Computed values

CuCNS [#186], Al dopant on a Cu site (Al_Cu), 1 in 18
functional: GAM
net spin moment of the cell: 2 μB
largest spin moment on one atom: 0.142 μB

AlBr4 [#2], neutral Li interstitial (Li_i), 30-atom cell
functional: rVV10
net spin moment of the cell: 1 μB
largest spin moment on one atom: 0.357 μB

Ca3MgO4 [#123], neutral missing Ca atom (V_Ca) (site 2 of 2), 32-atom cell
functional: TM
net spin moment of the cell: 1.905 μB
largest spin moment on one atom: 0.499 μB